{"compound": "C26H36Cd2N2S6(-111)", "space_group": "P-1", "system": "H (out of HS) termination above H, C (out of CH), half a plane of H, H (out of CH), H2S, C, S (out of HS) and CdNH2, from the bulk band edges", "method": "HSE06", "surface EA [eV]": 1.59}
{"compound": "Sc3TiCu4", "space_group": "P4/mmm", "method": "r2SCAN", "width of the magnon spectrum [meV]": 153}
{"compound": "glassy GeSeS (atomic ratio Ge:Se:S = 19:6:75)", "method": "r2SCAN+rVV10", "remark": "a learned potential made the glass", "density [g/cm³]": 2.550, "modulus of elasticity [GPa]": 9.648, "mean coordination number": 2.380, "average distance between bonded atoms [Å]": 2.189, "energy of formation from the elements [eV/atom]": -0.124}
{"compound": "Al2BiSb", "space_group": "I-42d", "system": "Bi self-interstitial", "method": "r2SCAN+rVV10 with HSE06 band edges", "remark": "further charges may be stable", "zero-phonon transition energy for hole capture by the q = -1 defect [eV]": 0.74, "Franck–Condon relaxation energy on hole trapping by the -1 charge state [eV]": 0.14, "mean phonon energy ħω for hole capture at q = -1 [meV]": 23, "lower-bound Huang-Rhys factor for capture of a hole by the defect with charge -1": 6.3, "crossing-point barrier for nonradiative multiphonon hole capture by the center in charge state -1 [eV]": 0.61, "free-to-bound emission peak (radiative hole capture, initial q = -1) [eV]": 0.59}
{"compound": "non-crystalline CoAlSiB (atomic ratio Co:Al:Si:B = 74:5:7:14)", "method": "r2SCAN", "remark": "a learned potential made the glass", "harmonic cV at 500 K [kJ/(kg K)]": 0.488, "harmonic cV at 600 K [kJ/(kg K)]": 0.496}
{"compound": "Mg2ZnO3", "space_group": "Immm", "system": "-0.8% uniaxial strain along [001]", "method": "r2SCAN", "largest Mg–ligand distance in the first coordination shell [Å]": 2.117, "mean ε_trans [%]": 0.185}
{"compound": "La5FeAg2(010)", "space_group": "Pbam", "system": "12.2 Å film", "method": "vdW-DF3-opt2", "vacuum work function [eV]": 3.33}
{"compound": "ZnInGaO4", "space_group": "R3m", "system": "Gd-for-In substitution", "method": "DD-RSH-CAM", "FWHM at room temperature of the luminescence from electron capture by a centre of charge +1 [eV]": 0.66}
{"compound": "C6H6INO", "space_group": "P21", "method": "HISS+SOC", "calculated E_gap [eV]": 4.62}
{"compound": "ScNi2Cu3", "space_group": "P6/mmm", "method": "r2SCAN", "reflectance at 450 nm [%]": 59, "reflectance at 550 nm [%]": 58, "reflectance at 633 nm [%]": 55, "reflectance at 650 nm [%]": 57}
{"compound": "Ni(NH2SO3)2·4H2O", "space_group": "P-1", "method": "HSE06", "size of the largest magnetic moment inside any nickel atomic sphere [μ_B]": 1.73}
{"compound": "LaMgAuP2", "space_group": "P3m1", "system": "free carriers (electrons)", "method": "HSE06 with spin–orbit coupling", "thermopower at room temperature for a doping level of 1e+18 cm⁻³ [μV K⁻¹]": -543, "thermopower at room temperature for a doping level of 1e+19 cm⁻³ [μV K⁻¹]": -345, "thermopower at room temperature for a doping level of 1e+20 cm⁻³ [μV K⁻¹]": -158, "thermopower at room temperature for a doping level of 1e+21 cm⁻³ [μV K⁻¹]": -41}
{"compound": "Pb2Cd2SnSe5", "space_group": "C2/m", "method": "vdW-DF3-opt2", "calculated max. energy gap near EF [eV]": 0.420, "calculated gap between the highest occupied and lowest unoccupied levels [eV]": 0.420}
{"compound": "C8HCsN4O2", "space_group": "P-1", "method": "r2SCAN with spin–orbit coupling", "thermopower S (undoped, T = 900 K) [μV K⁻¹]": 875}
{"compound": "EuBiO2F", "space_group": "P21/m", "method": "r2SCAN", "density of states at the Fermi energy including spin-orbit interaction [per eV per atom]": 0.91}
{"compound": "Te2O5", "space_group": "P21", "method": "GW (G0W0@r2SCAN)", "calculated E_gap [eV]": 3.81}
{"compound": "NH4HPO3F", "space_group": "P-1", "method": "r2SCAN+rVV10", "m*_DOS (electrons) [m_0]": 0.52, "effective density of states in the conduction band at room temperature [cm^-3]": 9.4e+18, "energy separation between the two lowest conduction bands [eV]": 2.38, "effective mass (holes) [m_0]": 16, "density of states effective mass of holes [m_0]": 15, "valence band effective density of states Nv at room temperature [cm^-3]": 1.5e+21}
{"compound": "Cu4NiSi2S7", "space_group": "P1", "system": "neutral S vacancy defect, site 1a at 0.8 0.14 0.21, S-rich", "method": "r2SCAN", "E_f (unrelaxed) [eV]": 3.62, "net moment change [μ_B]": 0.0}
{"compound": "Sn3Se4", "space_group": "C2/m", "system": "(001) surface, ending in Sn over Se and, on the other side, ending in Se over Sn", "method": "r2SCAN+rVV10", "mean surface energy γ [J m-2]": 0.31, "mean tensile surface stress averaged over in-plane directions [N/m]": 0.4}
{"compound": "double perovskite Ba2NiOsO6", "method": "r2SCAN+U", "L* (CIELAB colour)": 54, "CIELAB a*": 1, "CIELAB b*": -10, "CIELAB chroma C*": 10}
{"compound": "Co2NiIr2", "space_group": "P-1", "method": "r2SCAN", "NN Ni–Ni separation [Å]": 2.45, "minimum Co–Ni interatomic distance [Å]": 2.49, "minimum Co–Ir interatomic distance [Å]": 2.53}
{"compound": "MgZnGeO4", "space_group": "P4122", "method": "r2SCAN", "remark": "without LO-TO splitting", "highest phonon wavenumber at q = 0 (without LO–TO splitting) [cm⁻¹]": 730}
{"compound": "NiGe2", "space_group": "Cmce", "system": "at 300 K", "method": "r2SCAN", "remark": "metallic, and in good metals electrons carry most of the heat; the lattice part leaves out scattering by electrons, so may be too high", "κel at room temperature from the Wiedemann–Franz relation [W/(m K)]": 43, "lattice thermal conductivity κL [W/(m K)]": 3.4, "kL (no isotope scattering) [W/(m K)]": 3.5, "lattice thermal conductivity at a grain size of 100 nm [W/(m K)]": 2.6, "lattice thermal diffusivity αL [mm²/s]": 1.3, "isochoric heat capacity Cv [MJ/(m³ K)]": 2.65, "heat-capacity-weighted mean anharmonic linewidth relative to frequency (%)": 2.5}
{"compound": "Sc2MnSi2", "space_group": "P4/mbm", "method": "r2SCAN", "absorptive part of the interband relative permittivity at 0.5 eV": 60, "absorptive part of the interband relative permittivity at 0.75 eV": 36, "absorptive part of the interband relative permittivity at 1 eV": 29, "absorptive part of the interband relative permittivity at 1.25 eV": 24, "absorptive part of the interband relative permittivity at 1.5 eV": 17, "absorptive part of the interband relative permittivity at 2 eV": 14}
{"compound": "Y2Ni4AlGe3", "space_group": "P-4m2", "system": "-1.5% uniaxial strain along [100]", "method": "r2SCAN", "volume [Å^3/atom]": 15.6}
{"compound": "Mg6Ir2Rh", "space_group": "P-3m1", "method": "HSE06", "lowest Γ-point phonon frequency excluding acoustic modes (imaginary reported as negative) [cm⁻¹]": 69.75}
{"compound": "K2Zn4Mn2Si4O15", "space_group": "Imm2", "method": "r2SCAN+U and HSE06", "centre of the most intense infrared absorption band [cm⁻¹]": 946, "band strength A of the most intense IR absorption [km/mol]": 1825, "summed IR intensity ΣI_IR [km/mol]": 15757, "highest polar LO phonon frequency [cm⁻¹]": 1097}
{"compound": "Ba3Pd2Zn3", "space_group": "Cmcm", "method": "r2SCAN", "avg. Bader charge (Ba) [e]": 1.11, "avg. Bader charge (Pd) [e]": -1.09, "avg. Bader charge (Zn) [e]": -0.38}
{"compound": "RuSn2", "space_group": "I4/mcm", "method": "the bands' velocities (r2SCAN, with PBEsol's spin-orbit correction)", "intraband plasma energy at the r2SCAN level [eV]": 5.37}
{"compound": "ScFe4P2", "space_group": "P42/mnm", "method": "r2SCAN", "remark": "without LO-TO splitting", "highest phonon wavenumber at q = 0 (without LO–TO splitting) [cm⁻¹]": 423}
{"compound": "2H-WSe2", "system": "Mo-vacancy pair (Mo(W)–Vac(Se))", "method": "HSE06", "pair binding energy for EF at the VBM (positive = bound) [eV]": -0.03, "pair binding energy for EF at midgap (positive = bound) [eV]": -0.03, "pair binding energy for EF at the CBM (positive = bound) [eV]": 0.20, "pair binding energy for neutral defects (positive = bound) [eV]": -0.03}
{"compound": "stannite-type Cu2HgGeS4", "system": "Co-for-Ge substitution, 1 in 5", "method": "PBEsol", "substitution energy E_sub [eV]": 0.74}